formula  symmetry  case  method  remark  result
orthorhombic ScInTe3  Cmc21, No. 36  hole-type charge carriers  HSE06 with spin–orbit coupling  -  (S²σ/τ)_max at T = 300 K subject to abs(S) ≥ 100 μV/K 2.3 ×10¹⁰ W/(m K² s)
tetragonal Ba2MgSi2O7  P-421m, No. 113  V_Ba  r2SCAN with HSE06 band edges  further charges may be stable  unpaired electron count at charge -1 1; unpaired electron count at charge -2 0.00
Ag3In2Sn2  C2/m  -  DFT-r2SCAN  -  unscreened intraband plasma energy 5.84 eV; lowest unscreened intraband plasma energy over electric-field directions 5.53 eV; energy of the lowest plasmon mode 11.51 eV; Q_LSP (−ε′/ε″) at 633 nm 0.92; solar absorptance α_s (opaque) 24 %; visible light transmittance of a 10 nm film 19 %
tetragonal SrFe2P2  I4/mmm, No. 139  -  DFT-r2SCAN  metallic, and in good metals electrons carry most of the heat  B/G ratio 1.40; longitudinal wave speed c_L 4.98 km s⁻¹; S-wave velocity V_S 3.01 km s⁻¹; Debye velocity 3.33 km s⁻¹; T_D 380 K; minimum lattice thermal conductivity κ_min 0.90 W/m-K
orthorhombic NbV2W3Mo6  Cmmm, No. 65  -  DFT-r2SCAN  -  reflectivity (450 nm) 59 %; reflectivity (550 nm) 58 %; reflectivity (633 nm) 60 %; reflectivity (650 nm) 61 %
triclinic Li2Sb4S7  P-1, No. 2  -  r2SCAN+rVV10  -  energy above hull (E_hull) 37 meV/atom; cohesion energy 3.34 eV atom⁻¹; density 3.91 g/cm3; formation energy E_f calculated with spin–orbit coupling (SOC) -0.565 eV atom⁻¹
monoclinic BiGaAl2S6  C2/c, No. 15  at 300 K  r2SCAN+rVV10  -  grain-interior phonon thermal conductivity parallel to a at 100 nm grain size 0.61 W/m-K; κ_L ∥ b (within one 100 nm grain) 0.89 W/m-K; lattice contribution to the thermal conductivity along c within one grain of size 100 nm 1.8 W/m-K
orthorhombic MnPtCr2O8  Cmmm, No. 65  -  r2SCAN+U  -  manganese site moment -2.44 μB; platinum site moment -0.15 μB; chromium site moment 1.99 μB
Ca2LaLuCu2Se6  Pm  -  DFT-r2SCAN  -  mean atomic volume 25 Å3/atom
CaRhCoP2  I-4m2  -  SevenNet-0 (machine-learned potential)  -  lowest zone-center optical phonon frequency (negative if imaginary) 107.6 1/cm
Co2Rh9Ir  P4/mmm  -  DFT-r2SCAN  -  computed E_g 0.0 eV
Ag(001) in contact with N-terminated Ta2N(−12−11)  -  -  r2SCAN+rVV10  -  ideal work of separation 2.21 J m⁻²; metal–substrate work of adhesion W_a (not exceeding 2σ_metal) 2.21 J m⁻²; contact angle 45 °; interfacial distance 1.52 angstrom
rhombohedral Cd2Sc3InO8  R-3m, No. 166  -2.4% biaxial strain in the (0001) plane  DFT-PBEsol  -  total (electronic + ionic) dielectric constant 14
triclinic BaRh2(P2O7)2  P-1, No. 2  -  DFT-r2SCAN  -  formation energy from the elements -2.2 eV atom⁻¹
Hg4Zn3Te7  R3m  R3m order with 29% unlike pairs  DFT-HSE06  -  computed E_g 0.5 eV
rhombohedral V2MoCo9  R3m, No. 160  -  DFT-r2SCAN  -  magnetisation μ_0M 0.43 T; spin polarization of the density of states at the Fermi level -68 %